Computed values

Ba2 Nb3 O12 W1 [R$\bar{3}$m, rhombohedral] | r²SCAN+U | mean Bader basin volume (Ba) 29.7 Å³ | mean Bader basin volume (Nb) 8.8 Å³ | mean Bader basin volume (W) 9.6 Å³ | mean Bader basin volume (O) 15.2 Å³